Computed values

We ran HSE on antifluorite Li2Te (Fm-3m) and found that its calculated band gap is 3.2 eV. We ran SOGGA11-X on SnCl3 (C2/m) and found that its calculated band gap is 5.6 eV. When Cr1 Po2 (Pnnm, No. 58) is calculated with HSE, the calculated band gap is 0.0 eV. When Cr5 Te1 (Cmmm, No. 65) (external pressure of 8 GPa) is calculated with rMS-RPBEl, the calculated band gap is 0.0 eV. When Mg2ScAs2 (P-3m1) is calculated with HSE06+D3(BJ), the calculated band gap is 0.0 eV. We ran TM on Ca1 Mo2 O5 (P2₁/m, No. 11) (biaxial ε_∥ = +1.5%, (100) plane) and found that its calculated band gap is 0.0 eV. When N3 Sc1 W1 (R3c, No. 161) is calculated with HSE, the calculated band gap is 2.5 eV. When Ga1 O6 V3 (R3, No. 146) (at the lattice parameters of ScV₃O₆) is calculated with HSE (remark: doubtful), the calculated band gap is 2.0 eV. When InAl3Sb4 (I-42m) is calculated with HSE, the calculated band gap is 1.6 eV. When I2 La2 Mg1 N2 (I4/mmm, No. 139) is calculated with r2SCAN+rVV10, the calculated band gap is 0.8 eV. When RhZnSb (F-43m) is calculated with MVS, the calculated band gap is 0.0 eV. When Cs3Bi2NbV2O12 (Cc) is calculated with G0W0 with spin-orbit coupling, the calculated band gap is 5.0 eV. We ran HSE on Fe4 N12 O1 P6 (I-43m, No. 217) and found that its calculated band gap is 3.6 eV. When Al9 F2 N1 O14 (P1, No. 1) is calculated with HSE, the calculated band gap is 4.9 eV. When Pt2 S3 Se3 Sn1 (P3m1, No. 156) is calculated with HSE06+D3, the calculated band gap is 1.2 eV. When Ge1 Rh5 Zn4 (P4/mmm, No. 123) is calculated with r²SCAN, the calculated band gap is 0.0 eV.